Simulation summary

compound	space group	case	theory	result
NaTl2AsCl6	R-3	-	r2SCAN+rVV10	electric field gradient Vzz at As 0.023 ×10²¹ V/m²; ηQ(As) 0.00; abs(CQ) for As 0.169 MHz; highest ν_NQR(As) 0.085 MHz; electric field gradient Vzz at Cl 12.3 ×10²¹ V/m²; ηQ(Cl) 0.02
AgInxAl1−xO2 (x = 0.367)	R-3m, #166	configurationally random alloy	HSE06 hybrid DFT	computed band gap in the presence of spin-orbit coupling 2.32 eV; computed min. direct Eg (sampled k-points) 4.23 eV; computed band gap bowing parameter 0.22 eV
AuSnBi (1 1 0)	F-43m, #216	film 4.8 angstroms in thickness	HSE06 hybrid DFT	average DOS within approximately ±0.2 eV of the Fermi level 0.347 states/eV per atom
Sc6RhSn2	P-62m, #189	-	r2SCAN meta-GGA	450 nm reflectance 40 %; 550 nm reflectance 44 %; 633 nm reflectance 43 %; 650 nm reflectance 43 %
Rb2LiPbF6	R-3m, #166	-	r2SCAN meta-GGA	computed band gap Eg 1.71 eV
La5Ni2Ag	I4/mcm, #140	-	r2SCAN meta-GGA	elastic tensor component C11 48.9 GPa; elastic tensor component C12 48.6 GPa; elastic tensor component C13 36.2 GPa; elastic tensor component C33 51.7 GPa; elastic tensor component C44 7.6 GPa; elastic tensor component C66 4.0 GPa
rhombohedral LaWN3	-	-	r2SCAN meta-GGA	max. EO coefficient rij 23.4 pm/V; max. electro-optic FOM (n³r) 874 pm/V; maximum n³r/ε with ε along the applied field 16.8 pm/V
HgTeSe2	C2/m, #12	-	rev-vdW-DF2	net magnetic moment μ 0.00 μB per atom